Cu-Al compound CuAl4 (space group R-3m, #166) by EAM (force field) => cell volume V (hexagonal axes, 15 atoms) 236.2 Å³
titanium iron ruthenium silicide Ti3FeRu5Si3 (space group Imm2, #44) by DFT-r2SCAN => unit cell volume (24 atoms) 310.7 Å³
phenacite-type Ge3N4 by r2SCANh => unit cell volume 171.2 Å³, number of formula units Z 2
La2ScRh4Si3 (space group P-4m2) by DFT-r2SCAN => unit cell volume (10 atoms) 183.2 Å³, volume per atom 18.32 Å³
strontium lead tin oxide SrPbSn2O6 (space group Pmn21, #31) by DFT-r2SCAN => conventional cell volume 267.6 Å³, number of atoms in the cell 20
ThGa2 (space group P6/mmm) by DFT-r2SCAN => unit-cell volume 66.57 Å³, number of formula units Z 1
titanium tantalum carbide Ti2Ta2C3 (space group C2/m, #12) by DFT-r2SCAN => conventional cell volume (Z = 2) 167.5 Å³, volume per atom 11.97 Å³
La3NTeSe (space group P21/m, #11) by DFT-PBEsol => conventional cell volume 353.6 Å³, number of formula units Z 2
orthorhombic SiS2 by vdW-DF3-opt2 => conventional cell volume 285.4 Å³, number of atoms in the cell 12
cubic SrNbO3 by MACE-MPA-0 (machine-learned potential) => unit cell volume (5 atoms) 67.86 Å³
Cu3Au-type Pt3In by rSCAN => conventional cell volume (Z = 1) 64.87 Å³
TeCl (space group P-1, #2) by rev-vdW-DF2 (remark: doubtful: it relaxed to a cell whose proportions differ from the given one's by over 8%) => unit cell volume (8 atoms) 236.7 Å³
Ca2NdRuO6 (space group Pc) by DFT-r2SCAN => volume of the unit cell 260.0 Å³, number of formula units Z 2, volume per atom 13.00 Å³
monoclinic TaNi3 by HSEsol => cell volume V (Z = 4) 186.1 Å³, volume per atom 11.63 Å³
Zn2Sn2As3Sb (space group P1) by DFT-PBEsol => cell volume 212.0 Å³, number of atoms in the cell 8
Mg-Hf-Zr compound Mg2HfZr2 (space group I4/mmm, #139) by DFT-r2SCAN => unit cell volume 226.9 Å³, number of formula units Z 2